DFT results

[PBE+D3] In2GaSb3 [I-4m2]: volume of the conventional unit cell = 405.5 Å³, number of atoms in the cell = 12
[MACE-MPA-0+D3(BJ) (machine-learned potential)] thenardite-type Ag2SO4: cell volume V (Z = 8) = 782.7 Å³